Calculated properties

- La2Au2CuPt3 [Cm], -1.2% biaxial strain in the (001) plane: r2SCAN volume 20.3 Å³/atom
- MoPt2Cu [P4/mmm]: r2SCAN volume 14.3 Å³/atom
- WMoO6 [P4/nmm]: PBEsol volume 13.9 Å³/atom
- Th2N2Se [P-3m1], uniaxial strain ε = +2% along [1-100]: PBEsol+SOC volume 19.8 Å³/atom